Computed values

With r²SCAN with spin–orbit coupling, we obtain for p-type transport in MgInAlF6 in P312 a Seebeck coefficient at 600 K and a carrier concentration of 1e+18 cm⁻³ of 723 μV/K, a Seebeck coefficient at 600 K and a carrier concentration of 1e+19 cm⁻³ of 525 μV/K, a Seebeck coefficient at 600 K and a carrier concentration of 1e+20 cm⁻³ of 329 μV/K and a Seebeck coefficient at 600 K and a carrier concentration of 1e+21 cm⁻³ of 153 μV/K.